Calculated properties

- amorphous Si₀.₆₅Sr₀.₂B₀.₁₅O₀.₇₄N₀.₆₆: r2SCAN+rVV10 (remark: a learned potential made the glass) mean bond length 1.978 angstrom, energy of formation ΔE_f -2.069 eV per atom